Formula  Space group  Theory  Site-resolved magnetic moment (Np) [Bohr magnetons]
Pb₂NpCl₈  C2/m  r2SCAN+rVV10  2.83